First-principles data

Al₂InAsSb₂ (Imm2, No. 44), (010) face, 6.5 Å slab / r2SCAN / theoretical E_g 0.44 eV
Nb₃CN₂ (Ima2, No. 46) / LDA / theoretical E_g 0.00 eV
HgNi₂Sc₃ (P4/mmm, No. 123), in the Sc₃Ni₂Zn lattice / HSE06 / theoretical E_g 0.00 eV
NbTl₂CsSe₄ (I-42m, No. 121) / HSE06 / theoretical E_g 3.00 eV
C2H3N (P21/c) / r2SCAN+rVV10 / theoretical E_g 7.04 eV
NpCs₂I₂Br₄ (I4/mmm, No. 139) / HSE06 / theoretical E_g 2.53 eV
Pa2NiSi3 (Pmm2) / HSE06 / theoretical E_g 0.00 eV
Sn₂InTe₄ (I-42d, No. 122), (110) face, 3.7 Å slab / r2SCAN / theoretical E_g 0.00 eV
Co₃Fe (I4/mmm, No. 139) / PBEsol+DMFT / theoretical E_g 0.00 eV
NaAlNbP₃O₁₂ (R3c, No. 161) / HSE06 / theoretical E_g 4.32 eV
AuAgNa₂Se₂ (P-6m2, No. 187), in the Na₂AgAuTe₂ lattice / HSE06 / theoretical E_g 0.00 eV
AgCaSF (P4/nmm, No. 129) / HSE06 / theoretical E_g 2.32 eV
ZrHfFr₈Te₈ (Amm2, No. 38) / r2SCAN50 / theoretical E_g 4.95 eV
Sn₂FeY₆ (P-62m, No. 189), (10-10) face, 20.9 Å slab / HSE06 / theoretical E_g 0.00 eV
Na2SnAs2 (P-3m1) / M06-SX / theoretical E_g 0.00 eV
Pt₉RhMg₂ (P4/mmm, No. 123) / r2SCAN / theoretical E_g 0.00 eV
Li2Ga2S3Te (C2) / PBEsol+D3(BJ) / theoretical E_g 2.53 eV
Y₄SrSi₃O₁₃ (P2₁/m, No. 11) / HSE06 / theoretical E_g 5.97 eV
PbSe3 (P21/m) / HSE06 / theoretical E_g 0.48 eV
ordered Sc₀.₂₅In₀.₇₅N (P6₃mc, No. 186) / HSE06 / theoretical E_g 2.06 eV
Zn₂HgBeS₄ (R3m, No. 160), [1-100] axis strained uniaxially by +1.5% / mBEEF / theoretical E_g 1.57 eV
SnCrTe₄ (Imma, No. 74) / r2SCAN+rVV10 / theoretical E_g 0.00 eV
Ga₂AgNaO₄ (P2₁, No. 4), treated as non-magnetic / r2SCAN / theoretical E_g 1.40 eV
Pt₂NiGe₃ (C2/m, No. 12) / r2SCAN / theoretical E_g 0.00 eV